Within r2SCAN meta-GGA, PbCrO4 (space group P21/c) is found to have an isotropic shear modulus of 21.6 GPa, an isotropic Young's modulus of 56.3 GPa, an isotropic Poisson's ratio of 0.304, an elastic constant C11 of 110 GPa, an elastic constant C12 of 20.4 GPa and an elastic constant C13 of 30.7 GPa.
trigonal MgI2(0001) grown on rhombohedral BaGeF6(11-20) was studied in r2SCAN+rVV10 with HSE06 band edges, where its valence offset (film less substrate) equals 3.92 eV and its conduction offset (film less substrate) equals -0.50 eV.
Within HSE06+SOC, n-type carriers in cadmium cyanamide (CdCN2) (space group R-3m) is found to have a highest power factor over relaxation time (300 K) of 13 ×10¹⁰ W/(m K² s), a highest power factor over relaxation time (600 K) of 39 ×10¹⁰ W/(m K² s) and a highest power factor over relaxation time (900 K) of 71 ×10¹⁰ W/(m K² s).
Within r2SCAN+rVV10, C6H14Cl2N2O2Pt (space group Pc) is found to have an energy above hull of 320 meV/atom, a cohesive energy of 4.07 eV/atom, a density of 2.56 g/cm³ and a formation energy with spin-orbit coupling of -0.252 eV/atom.
Within r2SCAN meta-GGA, Sr2AlGe3 (space group Pnma) is found to have a shear modulus of 32.0 GPa, a Young's modulus of 78.7 GPa, a Poisson ratio of 0.23, a density of 4.53 g/cm³, a hydrostatic bulk modulus of 48.4 GPa and a universal anisotropy index of 0.26.
Within r2SCAN meta-GGA, CaMg2Zr3N6 (space group R3m) is found to have a density of 4.77 g/cm³, an energy above competing phases of 88 meV/atom and a cohesive energy of 5.85 eV/atom.
Within r2SCAN+U shifted to the HSE06 gap, blödite-type Na2Co(SO4)2·4H2O is found to have an onset of direct absorption at 1 per μm of 5.79 eV, a calculated onset above band gap of 0.69 eV, an onset of direct absorption at 10 per μm of 6.97 eV, a direct absorption at 589 nm of 0.00 per μm and an efficiency of an ideal solar cell 0.5 μm thick by direct absorption of 0.0 %.
TaVGa2 (space group Amm2) (+1.6% biaxial strain in the (001) plane) was studied in HSE06 hybrid DFT, where its calculated band gap equals 0.0 eV.
Within r2SCAN+rVV10, ZrBi2 (space group C2/m) is found to have a field gradient Vzz (Zr) of -5.33 ×10²¹ V/m², a field gradient's asymmetry (Zr) of 0.47, a quadrupole coupling size (Zr) of 22.7 MHz and a highest NQR line (Zr) of 6.54 MHz.
Hf11Co4Al9 (space group Cmmm) was studied in r2SCAN meta-GGA, where its field gradient Vzz (Co) equals 7.50 ×10²¹ V/m², its field gradient's asymmetry (Co) equals 0.07, its quadrupole coupling size (Co) equals 76.2 MHz and its highest NQR line (Co) equals 16.3 MHz.
Li3GaP2 (space group Ibam) was studied in r2SCAN shifted to the HSE06 gap, where its refractive index at 589 nm (along a) equals 3.03, its refractive index at 589 nm (along b) equals 3.04 and its refractive index at 589 nm (along c) equals 3.43.
Within r2SCAN+rVV10, Ccce AuSn4(010) on I-42d AgInTe2(001) is found to have a shortest distance across of 2.64 Å and an interface dipole of -1.13 eV.
Ca3Hf2ZrN6 (space group C2/m) was studied in r2SCAN meta-GGA, where its highest phonon frequency equals 644 cm-1, its mean phonon frequency equals 334 cm-1, its Debye temperature of the mean phonon frequency equals 641 K, its widest phonon gap equals 0 cm-1, its zero point energy equals 62.1 meV/atom and its isochoric specific heat at 298 K equals 0.363 J/(g K).
CoZn3 (space group R3) was studied in r2SCAN meta-GGA, where its bulk modulus equals 122 GPa.
ZnWO4 (space group C2/c) (at 600 K) was studied in r2SCAN+rVV10, where its frequency below which heat is carried in 100 nm grains (50%) equals 65 cm-1 and its frequency below which heat is carried in 100 nm grains (90%) equals 352 cm-1.
yttrium scandate (YScO3) (space group P6_3cm) was studied in r2SCAN meta-GGA, where its highest polar longitudinal frequency equals 714 cm-1.
Within HSE06+SOC, Sr3Al2Ge4 (space group C2/m) is found to have a undoped conductivity over relaxation time (third, 300 K) of 1.4 ×10¹⁸ per Ω m s, a undoped conductivity over relaxation time (third, 600 K) of 2.5 ×10¹⁸ per Ω m s and a undoped conductivity over relaxation time (third, 900 K) of 4.0 ×10¹⁸ per Ω m s.
Within r2SCAN meta-GGA, TaCo5 (space group Cmmm) is found to have a nearest neighbours (Co–Co) of 2.42 Å and a nearest neighbours (Ta–Co) of 2.52 Å.
The neutral point defect V_S in tetragonal LaBiOS2 was studied in r2SCAN+D4, where its change of the net moment by a vacancy equals 0.00 μB.
The point defect V_W in WMoSe4 (space group Cmm2) (growth conditions most conducive to defect formation) was studied in r2SCAN+rVV10 with HSE06 band edges, where its formation energy with Fermi level at valence band top (charge -4) equals 7.92 eV.
Within SevenNet-l3i5 (machine-learned potential), AgSc3As2Se2 (space group P-4m2) is found to have a bulk modulus of 44 GPa.
Within r2SCAN meta-GGA, BaAs2O6 (space group P63/mcm) (at 600 K) is found to have a lattice thermal conductivity within one 100 nm grain (a) of 6.2 W/(m K), a lattice thermal conductivity within one 100 nm grain (b) of 6.2 W/(m K) and a lattice thermal conductivity within one 100 nm grain (c) of 2.4 W/(m K).
Li2PbPuBr8 (space group P-1) was studied in r2SCAN+U, where its volume equals 33 Å³ per atom.
Ca2Pt3AlGe4 (space group P-4m2) was studied in r2SCAN meta-GGA, where its interband ε2 (0.5 eV) equals 79, its interband ε2 (0.75 eV) equals 40, its interband ε2 (1 eV) equals 23, its interband ε2 (1.25 eV) equals 15, its interband ε2 (1.5 eV) equals 15 and its interband ε2 (2 eV) equals 9.8.
Within r2SCAN meta-GGA, FeNi2 (space group Cmcm) is found to have a nearest neighbours (Fe–Ni) of 2.43 Å and a nearest neighbours (Ni–Ni) of 2.44 Å.
Within r2SCAN meta-GGA, L12 TaCo3 (space group Pm-3m) is found to have a colour CIELAB (L*) of 83, a colour CIELAB (a*) of -1, a colour CIELAB (b*) of 0.00 and a colour CIELAB (C*) of 1.
Cs2RbK2ReO6 (space group C2/m) was studied in r2SCAN shifted to the HSE06 gap, where its onset of direct absorption at 1 per μm equals 3.97 eV, its calculated onset above band gap equals 0.38 eV, its onset of direct absorption at 10 per μm equals 4.21 eV, its direct absorption at 589 nm equals 0.00 per μm and its efficiency of an ideal solar cell 0.5 μm thick by direct absorption equals 0.1 %.
Within r2SCAN+rVV10, Na3Mn2Se4 (space group C2/c) is found to have an energy above hull of 20 meV/atom, a cohesive energy of 3.43 eV/atom and a density of 3.89 g/cm³.
Within r2SCAN+U, Y2NiCoO6 (space group R-3) is found to have a magnetisation of 0.33 T.
Within r2SCAN+rVV10 shifted to the HSE06 gap, RbTlSnS3 (space group Cmcm) is found to have a calculated onset above band gap of 0.41 eV, an onset of direct absorption at 10 per μm of 2.61 eV, a direct absorption at 589 nm of 0.00 per μm and an efficiency of an ideal solar cell 0.5 μm thick by direct absorption of 10.7 %.
C8H6O2N2S4 (space group P-1) was studied in r2SCAN+rVV10, where its highest phonon frequency equals 3146 cm-1, its mean phonon frequency equals 926 cm-1, its Debye temperature of the mean phonon frequency equals 1777 K, its widest phonon gap equals 1316 cm-1, its zero point energy equals 172.3 meV/atom and its isochoric specific heat at 298 K equals 0.880 J/(g K).
Within r2SCAN meta-GGA, Ca3Rh2H (space group C2/c) is found to have an absorption of a small sphere in water (400 to 700 nm) of 16 μm²/μm³ and an absorption of a small sphere in water (700 to 1350 nm) of 5.6 μm²/μm³.